DFT results

According to PET-OMAD-S (machine-learned potential), MgSiSb2 (I-42d) has a conventional cell volume of 476.9 Å³ and a number of formula units Z of 4.
According to DFT-r2SCAN, Ba$_3$O$_4$Zn (R3m, rhombohedral) has a conventional cell volume (hexagonal axes) of 483.4 Å³ and a number of formula units Z of 3.
At the DFT-r2SCAN level, Hf$_4$InNb$_4$Zn (Cmmm, orthorhombic) shows a conventional cell volume (Z = 2) of 391.4 Å³ and a volume per atom of 19.57 Å³.
At the PBE+D3(BJ) level, MoS$_4$W (P-3m1, trigonal) shows a conventional cell volume of 208.0 Å³ and a number of atoms in the cell of 12.
According to DFT-r2SCAN, Cu$_4$Mg$_2$ScTi (P4/mmm, tetragonal) has a conventional cell volume of 121.4 Å³ and a number of formula units Z of 1.
At the GFN1-xTB (tight binding) level, indium(III) nitride (F-43m, cubic) shows a conventional cell volume of 139.3 Å³, a number of formula units Z of 4 and a volume per atom of 17.41 Å³.
At the rVV10 level, C$_5$H$_7$N$_{11}$O$_6$ (P-1, triclinic) shows a conventional cell volume of 568.2 Å³ and a number of formula units Z of 2.
According to DFT-r2SCAN, F$_{72}$In$_{12}$P$_{11}$Ta (P-3m1, trigonal) has a conventional cell volume (Z = 1) of 1459 Å³ and a volume per atom of 15.20 Å³.